At the r2SCAN + SOC level, C7H7BrN2O (P-1) shows a SOC-induced valence-band spin splitting of 0.00 meV, a valence-band linear Rashba/Dresselhaus spin-splitting coefficient of 0.00 eV Å, a conduction band spin-splitting energy of 0.00 meV and a linear spin-splitting coefficient of the conduction band of 0.00 eV Å.

According to r2SCAN + SOC, C4H32Ca3O26P2 (P-1) has a SOC-induced valence-band spin splitting of 0.00 meV, a valence-band linear Rashba/Dresselhaus spin-splitting coefficient of 0.00 eV Å, a conduction band spin-splitting energy of 0.00 meV and a linear spin-splitting coefficient of the conduction band of 0.00 eV Å.

According to r2SCAN + SOC, BaGa2O4 (barium gallate) (C2) has a SOC-induced valence-band spin splitting of 23 meV, a valence-band linear Rashba/Dresselhaus spin-splitting coefficient of 0.17 eV Å and a conduction band spin-splitting energy of 0.00 meV.

At the r2SCAN + SOC level, NaBiWMoO8 (I-4) shows a SOC-induced valence-band spin splitting of 14 meV and a conduction band spin-splitting energy of 460 meV.

According to r2SCAN + SOC, C10H14F3NO3S (P21) has a SOC-induced valence-band spin splitting of 0.00 meV and a conduction band spin-splitting energy of 0.00 meV.

According to r2SCAN + SOC, K2TeS4 (C2/m) has a SOC-induced valence-band spin splitting of 0.00 meV, a valence-band linear Rashba/Dresselhaus spin-splitting coefficient of 0.00 eV Å, a conduction band spin-splitting energy of 0.00 meV and a linear spin-splitting coefficient of the conduction band of 0.00 eV Å.

According to r2SCAN + SOC, AgZnF3 (Pm-3m) has a SOC-induced valence-band spin splitting of 0.00 meV, a valence-band linear Rashba/Dresselhaus spin-splitting coefficient of 0.00 eV Å, a conduction band spin-splitting energy of 0.00 meV and a linear spin-splitting coefficient of the conduction band of 0.00 eV Å.

According to r2SCAN + SOC, BaSnO3 (barium tin oxide) (P21/c) has a SOC-induced valence-band spin splitting of 0.00 meV, a valence-band linear Rashba/Dresselhaus spin-splitting coefficient of 0.00 eV Å, a conduction band spin-splitting energy of 0.00 meV and a linear spin-splitting coefficient of the conduction band of 0.00 eV Å.

At the r2SCAN + SOC level, SrTeO3 (strontium tellurite) (Pnma) shows a SOC-induced valence-band spin splitting of 0.00 meV, a valence-band linear Rashba/Dresselhaus spin-splitting coefficient of 0.00 eV Å, a conduction band spin-splitting energy of 0.00 meV and a linear spin-splitting coefficient of the conduction band of 0.00 eV Å.

According to r2SCAN + SOC, Cu2 Mg1 S2 (P-3m1) has a SOC-induced valence-band spin splitting of 0.00 meV, a valence-band linear Rashba/Dresselhaus spin-splitting coefficient of 0.00 eV Å, a conduction band spin-splitting energy of 0.00 meV and a linear spin-splitting coefficient of the conduction band of 0.00 eV Å.

According to r2SCAN + SOC, Ga2 Sb1 Se4 (P4/nnc) has a SOC-induced valence-band spin splitting of 0.00 meV, a valence-band linear Rashba/Dresselhaus spin-splitting coefficient of 0.00 eV Å, a conduction band spin-splitting energy of 0.00 meV and a linear spin-splitting coefficient of the conduction band of 0.00 eV Å.

According to r2SCAN + SOC, NaMg3(HAsO4)2(AsO4) (C2/c) has a SOC-induced valence-band spin splitting of 0.00 meV, a valence-band linear Rashba/Dresselhaus spin-splitting coefficient of 0.00 eV Å, a conduction band spin-splitting energy of 0.00 meV and a linear spin-splitting coefficient of the conduction band of 0.00 eV Å.

At the r2SCAN + SOC level, BaAl2Si2O8 (barium aluminum silicate) (P-3m1) shows a SOC-induced valence-band spin splitting of 0.00 meV, a valence-band linear Rashba/Dresselhaus spin-splitting coefficient of 0.00 eV Å, a conduction band spin-splitting energy of 0.00 meV and a linear spin-splitting coefficient of the conduction band of 0.00 eV Å.

According to r2SCAN + SOC, Ag1 Ca1 Se3 Y1 (P21/m) has a SOC-induced valence-band spin splitting of 0.00 meV, a valence-band linear Rashba/Dresselhaus spin-splitting coefficient of 0.00 eV Å, a conduction band spin-splitting energy of 0.00 meV and a linear spin-splitting coefficient of the conduction band of 0.00 eV Å.

According to r2SCAN + SOC, Cl4 Fr2 Sn1 (I4/mmm) has a SOC-induced valence-band spin splitting of 0.00 meV, a valence-band linear Rashba/Dresselhaus spin-splitting coefficient of 0.00 eV Å, a conduction band spin-splitting energy of 0.00 meV and a linear spin-splitting coefficient of the conduction band of 0.00 eV Å.

According to r2SCAN + SOC, At1 Br5 Na6 (C2/m) has a SOC-induced valence-band spin splitting of 0.00 meV, a valence-band linear Rashba/Dresselhaus spin-splitting coefficient of 0.00 eV Å, a conduction band spin-splitting energy of 0.00 meV and a linear spin-splitting coefficient of the conduction band of 0.00 eV Å.

According to r2SCAN + SOC, Ge1 S1 Se1 (P21/c) has a SOC-induced valence-band spin splitting of 0.00 meV, a valence-band linear Rashba/Dresselhaus spin-splitting coefficient of 0.00 eV Å, a conduction band spin-splitting energy of 0.00 meV and a linear spin-splitting coefficient of the conduction band of 0.00 eV Å.

At the r2SCAN + SOC level, Ag1 O6 Sb1 Sr2 (P21/c) shows a SOC-induced valence-band spin splitting of 0.00 meV, a valence-band linear Rashba/Dresselhaus spin-splitting coefficient of 0.00 eV Å, a conduction band spin-splitting energy of 0.00 meV and a linear spin-splitting coefficient of the conduction band of 0.00 eV Å.

At the r2SCAN + SOC level, Ba1 La1 Mg1 O6 Ta1 (F-43m) shows a SOC-induced valence-band spin splitting of 0.00 meV, a conduction band spin-splitting energy of 0.00 meV and a linear spin-splitting coefficient of the conduction band of 0.05 eV Å.

According to r2SCAN + SOC, Be1 H6 Rb4 (Cm) has a SOC-induced valence-band spin splitting of 6 meV and a conduction band spin-splitting energy of 7 meV.

According to r2SCAN + SOC, C6H7Br2NO (P21/c) has a SOC-induced valence-band spin splitting of 0.00 meV, a valence-band linear Rashba/Dresselhaus spin-splitting coefficient of 0.00 eV Å, a conduction band spin-splitting energy of 0.00 meV and a linear spin-splitting coefficient of the conduction band of 0.00 eV Å.

At the r2SCAN + SOC level, C14H16B2F4N4 (P21/c) shows a SOC-induced valence-band spin splitting of 0.00 meV, a valence-band linear Rashba/Dresselhaus spin-splitting coefficient of 0.00 eV Å, a conduction band spin-splitting energy of 0.00 meV and a linear spin-splitting coefficient of the conduction band of 0.00 eV Å.

According to r2SCAN + SOC, Au1 In1 La2 Te5 (Cmc21) has a SOC-induced valence-band spin splitting of 0.00 meV, a valence-band linear Rashba/Dresselhaus spin-splitting coefficient of 0.17 eV Å, a conduction band spin-splitting energy of 30 meV and a linear spin-splitting coefficient of the conduction band of 0.79 eV Å.

At the r2SCAN + SOC level, Cl6 Pd1 Zn1 (P-31c) shows a SOC-induced valence-band spin splitting of 0.00 meV, a valence-band linear Rashba/Dresselhaus spin-splitting coefficient of 0.00 eV Å, a conduction band spin-splitting energy of 0.00 meV and a linear spin-splitting coefficient of the conduction band of 0.00 eV Å.